Simulation summary

## Ga6P2As3Sb [P-4m2], biaxially strained by +3% in the (001) plane
DFT-r2SCAN results
lowest optical phonon at the zone centre (negative if imaginary): 52.73 cm⁻¹

## silver magnesium tin selenide AgMgSnSe4 [Imma]
r2SCAN+rVV10 results
interband ε2 (0.5 eV): 18
interband ε2 (0.75 eV): 13
interband ε2 (1 eV): 9.6
interband ε2 (1.25 eV): 7.5
interband ε2 (1.5 eV): 6.0
interband ε2 (2 eV): 3.3

## Y3Ru2Ge3 [Cmcm]
DFT-r2SCAN results
root mean square Fermi speed: 0.30 ×10⁶ m/s
coupling weighted logarithmic mean phonon energy: 15 meV
coupling weighted root mean square phonon energy: 18 meV
lambda times mean square phonon energy: 110 meV²
phonon energy below which half of lambda lies: 16 meV
highest phonon energy: 34 meV

## scandium oxide Sc5O [C2/c]
DFT-r2SCAN results
net magnetic moment: 0.13 μB per atom

## lanthanum yttrium titanium oxide LaYTi2O6 [Pmc2_1]
r2SCAN+U and HSE06 results
strongest infrared line: 350 cm-1
strongest infrared line's intensity: 1360 km/mol
total infrared intensity: 10534 km/mol
highest polar longitudinal frequency: 688 cm-1

## KNaEuNbO5 [P4/nmm]
DFT-r2SCAN results
mean Bader basin volume (K): 19.9 Å³
mean Bader basin volume (Na): 8.0 Å³
mean Bader basin volume (Eu): 14.9 Å³
mean Bader basin volume (Nb): 10.2 Å³
mean Bader basin volume (O): 15.9 Å³

## BaSrS2O8 [R-3], under 5 GPa
PBEsol0+SOC results
volume: 13.1 Å³ per atom

## barium indium aluminum oxide Ba3InAl2O8 [C2/m]
DFT-r2SCAN results
other spins edge below the valence band top: 0.03 eV
other spins edge above the conduction band bottom: 3.14 eV

## nickel silver selenide NiAgSe3, (010) surface slab, slab thickness of about 12 Å, surface indexed in the ordered cell
DFT-r2SCAN results
work function: 5.26 eV

## manganese selenate [Pnma]
DFT-HSE06 results
calculated band gap: 3.67 eV

## barium copper scandium sulfide BaCuScS3 [Cmcm]
AMSET without the carriers' screening of phonons (r2SCAN's bands fitted to HSE06's, with spin-orbit coupling) results
share of polar phonons in the pure crystal's scattering of electrons at 600 K: 100 %
ratio of the best axis's peak power factor with electrons at 600 K by AMSET to the worst axis's at that doping: 3.9
peak power factor with electrons at 600 K by AMSET along the best axis: 7.4 μW/(cm K²)
conductivity with 10¹⁹ electrons per cm³ at 600 K by AMSET: 15 S/cm
mobility with 10¹⁹ electrons per cm³ at 600 K by AMSET: 10 cm²/(V s)

## vanadium iron silicide V2Fe3Si [P6_3/mmc]
DFT-r2SCAN results
interband ε2 (0.5 eV): 86
interband ε2 (0.75 eV): 63
interband ε2 (1 eV): 50
interband ε2 (1.25 eV): 37
interband ε2 (1.5 eV): 31
interband ε2 (2 eV): 27

## beta-lithium orthotantalate, Ta antisite on the Li site (Ta_Li), Wyckoff site 8f, x = 0.04, y = 0.1, z = 0.13
DFT-HSE06 results
transition level above valence band (+4/+2): 3.93 eV
transition level below conduction band (+4/+2): 2.28 eV
transition level above valence band (+2/+1): 4.44 eV
transition level below conduction band (+2/+1): 1.77 eV
transition level above valence band (+1/0): 4.64 eV
transition level below conduction band (+1/0): 1.57 eV

## Ba3W2O9(11-20) [R-3c] on top of germanium dioxide (100) [P4_2/mnm]
r2SCAN+rVV10 with HSE06 band edges results
valence offset (film less substrate): 3.12 eV
conduction offset (film less substrate): 4.30 eV

## titanium copper antimonide TiCuSb [I4/mmm], (001) facet, 20.1 Å slab
DFT-r2SCAN results
mean distance to the nearest neighbour: 2.724 Å
distance between the film's outermost nuclei: 17.79 Å
shortest distance between two atoms: 2.699 Å

## In5NP2As2 [R3m], under 3 GPa
DFT-PBEsol results
lowest optical phonon at the zone centre (negative if imaginary): 27.59 cm⁻¹

## La-In-Sn compound La2In3Sn3 [Pmmm]
DFT-r2SCAN results
bulk modulus: 57 GPa

## calcium borohydride borate [Cmc2_1]
DFT-r2SCAN results
energy above hull: 0.0 meV/atom
cohesive energy: 4.16 eV/atom
density: 1.77 g/cm³

## Pr2Co3Ge5 [Ibam]
DFT-r2SCAN results
states at the Fermi level per eV per atom of its element (Pr 5d): 0.51
states at the Fermi level per eV per atom of its element (Co 3d): 0.85
states at the Fermi level per eV per atom of its element (Ge 4s): 0.027
states at the Fermi level per eV per atom of its element (Ge 4p): 0.25

## Sc-Pd-Ga compound Sc3Pd2Ga4 [C2/m]
DFT-r2SCAN results
interband ε2 (3 eV): 11
interband ε2 (5 eV): 10

## platinum disulfide [Fd-3m]
r2SCAN with spin–orbit coupling results
valence spin splitting: 0.00 meV
valence spin splitting coefficient α: 0.00 eV Å
conduction spin splitting: 0.00 meV
conduction spin splitting coefficient α: 0.00 eV Å

## titanium rhodium germanide Ti5Rh6Ge [P2/m]
DFT-r2SCAN results
largest atomic moment: 0.49 μB
magnetisation: 0.00 T
size of the spin polarisation at Fermi level: 0.00 %
lead of parallel spins over the best other order: -12 meV per magnetic atom

## cesium potassium phosphide Cs3K2P4 [C2/m]
r2SCAN+rVV10 results
volume: 33.0 Å³ per atom

## Zr2FePdSb2 [I-42d], at 600 K
DFT-r2SCAN results
frequency below which heat is carried (50%): 68 cm-1
frequency below which heat is carried (90%): 147 cm-1